First-principles data

ScHf3Ga12 (P4mm) by r2SCAN → unscreened free-carrier plasma energy ħω_p 4.77 eV, smallest principal value of unscreened ħω_p 3.56 eV, lowest plasmon energy ħω_pl 14.96 eV, solar absorptivity of the opaque material 38 %, daylight transmission at 10 nm thickness 11 %, hyperbolic spectral bandwidth Δ(ħω) 0.00 eV
tetragonal GdNpRu₂ (P4/mmm) by r2SCAN → interband contribution to ε_2 at 0.5 eV 86, interband contribution to ε_2 at 0.75 eV 58, interband contribution to ε_2 at 1 eV 33, interband contribution to ε_2 at 1.25 eV 28, interband contribution to ε_2 at 1.5 eV 28, interband contribution to ε_2 at 2 eV 23
orthorhombic AgGeTe₂ (Pmn2₁) by r2SCAN+rVV10 → free-carrier plasma frequency 2.97 eV, v_F,rms 4.56 ×10⁵ m/s, interconnect figure of merit ρλ 31.0 ×10⁻¹⁶ Ω m², lowest free-carrier plasma energy 0.79 eV, Drude plasma energy (maximum over directions) 4.76 eV, resistivity–mean free path product along the best axis 14.2 ×10⁻¹⁶ Ω m²
orthorhombic Sr₃ThTe₇ (Imm2) by r2SCAN+rVV10 → principal component of the electric field gradient at the thorium site 9.47 ×10²¹ V/m², η of the EFG at Th 0.51, Th quadrupolar coupling constant C_Q (absolute value) 712 MHz, maximum thorium nuclear quadrupole resonance (NQR) frequency 204 MHz
hexagonal BaZnSi (P6₃/mmc), conduction electrons by r2SCAN + SOC (remark: The undoped crystal's own electrons and holes change the coefficient by 10 μV/K or more up to 10²¹ per cm³ at 300 K, up to 10²¹ at 600 K and up to 10²¹ at 900 K, and the second set's often at heavier doping and lower temperature too. Those values, of which some even have their sign reversed, hang on the overlap, and on giving electrons and holes the same relaxation time. r2SCAN can close a real gap. HSE06 gives these bands no gap) → Seebeck coefficient (1e+18 cm⁻³ doping, 300 K) -2 μV/K, Seebeck coefficient (1e+19 cm⁻³ doping, 300 K) -2 μV/K, Seebeck coefficient (1e+20 cm⁻³ doping, 300 K) -2 μV/K, Seebeck coefficient (1e+21 cm⁻³ doping, 300 K) -3 μV/K
monoclinic ordered Sn₀.₆Si₀.₄ (Cm), aluminum at the silicon position (next to 1 Si and 3 Sn), 1 in 12 by r2SCAN → energy of substitution 0.1 eV
C14H13BrCl2N2O2PtS (P-1) by r2SCAN+rVV10 → Br quadrupolar coupling constant C_Q (absolute value) 534 MHz, maximum bromine nuclear quadrupole resonance (NQR) frequency 268 MHz
CdIn2SnAs3P (P1) by PET-OMAD-S (machine-learned potential) → volume per atom 27 Å³ per atom
rhombohedral Hf₂TlN (R3m) by r2SCAN → volume per atom 17 Å³ per atom
Cs3Ba2USe6 (C2/m) by r2SCAN+rVV10 → U-projected spin moment magnitude from a calculation with spin-orbit coupling 1.22 μ_B
soddyite (U₂SiO₈·2H₂O) by r2SCAN → high-frequency relative permittivity 3.11, ionic dielectric constant 8.11, refractive index n 1.76, birefringence δ 0.058, electronic zero-frequency reflectivity R(0) 0.076, electronic polarizability α_e 21.4 Å³ per formula unit
rhombohedral Al₂O₃(01-12) covered by RuAl(110) by r2SCAN+rVV10 with HSE06 band edges (remark: this method failed a lab check: a barrier's change between two metals on one substrate) → Schottky barrier height for electrons 3.93 eV, Schottky barrier height for holes 4.27 eV